r²SCAN gives NiAs-type TeZr (remark: metallic, and in good metals electrons carry most of the heat) a K/G of 1.75, a v_l of 4.82 km/s, a transverse sound velocity of 2.75 km/s, a v_m of 3.05 km/s, a θ_D of 314 K and a κ_min of 0.69 W/(m·K). r²SCAN predicts that Co2Fe8Ni (space group C2/m) (remark: metallic, and in good metals electrons carry most of the heat) has a K/G of 2.08, a v_l of 6.17 km/s, a transverse sound velocity of 3.34 km/s, a v_m of 3.73 km/s, a θ_D of 491 K and a κ_min of 1.4 W/(m·K). r2SCAN+rVV10 predicts that C3H3KO3 (space group P21/c) has a K/G of 2.68, a v_l of 3.80 km/s, a transverse sound velocity of 1.90 km/s, a v_m of 2.13 km/s, a θ_D of 276 K and a κ_min of 0.80 W/(m·K). r2SCAN+rVV10 gives C11H20N2O3 (space group P1) a K/G of 1.89, a v_l of 4.35 km/s, a transverse sound velocity of 2.42 km/s, a v_m of 2.70 km/s, a θ_D of 401 K and a κ_min of 1.3 W/(m·K).